First-principles data

We ran HSE06+TS (on r2SCAN+rVV10's structures) on C<sub>4</sub>O<sub>2</sub>S<sub>4</sub> in #14 (scheme: MBD, parts: molecules) and found that its lattice energy from HSE06 with the Tkatchenko–Scheffler dispersion correction is 88.5 kJ/mol.